Computed values

- Tb4HfAl15 [R-3m]: r²SCAN small-sphere absorption in water over the 400–700 nm range 11 μm²/μm³, small-sphere absorption in water over the 700–1350 nm range 4.4 μm²/μm³
- Ag4SF2 [P21/m]: r²SCAN reflectance at a wavelength of 450 nm 27 %, reflectance at a wavelength of 550 nm 24 %, reflectance at a wavelength of 633 nm 24 %, reflectance at a wavelength of 650 nm 24 %
- Mo5W [C2/m]: r²SCAN average distance from the W site to its 8 nearest neighbors 2.733 angstrom
- O4PaPu [R-3m]: r²SCAN energy above the convex hull 0.0 meV/atom, cohesive energy 7.37 eV/atom, D_calc 10.99 g/cm³, SOC-corrected formation energy -3.870 eV/atom
- scandium oxysulphide (Sc2O2S) [P63/mmc]: r²SCAN me* 0.83 mₑ
- B4CaGa3O12 [R32]: r²SCAN product of resistivity and electron mean free path along the least favourable axis 360 ×10⁻¹⁶ Ω m², degree of spin polarization of the current -100 %
- TiSn2O4 [P42/mbc], N on O's site, site 8h at 0.1 0.62 0, in the growth that favours it most: r²SCAN with HSE06 band edges (remark: further charges may be stable) defect formation energy E^f for a mid-gap Fermi level 1.44 eV
- GaO6SbTi [P42nm]: r²SCAN n(Sb 5s) per atom summed over filled states 0.7, occupied Sb 5s band center relative to the valence band maximum -8.36 eV, n(Sb 5p) per atom summed over filled states 1.0, occupied Sb 5p band center relative to the valence band maximum -5.00 eV, n(O 2p) per atom summed over filled states 5.0, occupied O 2p band center relative to the valence band maximum -2.81 eV